Simulation summary

Calculations on MnNb5Ge2 (P-4m2) with DFT (PBEsol) yield a unit cell volume (Z = 1) of 125.7 Å³.
Calculations on SrZnW2O8 (I-4) with DFT (r2SCAN) yield a unit cell volume (24 atoms) of 305.5 Å³ and a volume per atom of 12.73 Å³.